Computed values

Crystal & Symmetry & Method & Result \\
\hline
TiNbN2 & #141 & PET-OMAD-S (machine-learned potential) & conventional cell volume 159.0 Å³; number of formula units Z 4 \\
SrPbHf2O6 & #44 & r²SCAN & conventional cell volume (20 atoms) 276.1 Å³; volume per atom 13.81 Å³ \\
KTa2Te4 & #12 & vdW-DF3-opt2 & conventional cell volume (14 atoms) 410.1 Å³ \\
Zn3Hg3SeTe5 & #25 & PET-OMat-S+D3(BJ) (machine-learned potential) & conventional cell volume 366.7 Å³; number of atoms in the cell 12 \\
ThO2 & Fm-3m & HSEsol & conventional cell volume 170.5 Å³; number of formula units Z 4 \\
In3AlP4 & #160 & GGA-PBEsol & conventional cell volume (hexagonal axes) 578.1 Å³; number of formula units Z 3; volume per atom 24.09 Å³ \\
SnSc4S7 & #164 & vdW-DF2 & conventional cell volume 284.4 Å³; number of atoms in the cell 12 \\
fluorite calcium fluoride & - & r²SCAN & conventional cell volume (12 atoms) 160.9 Å³ \\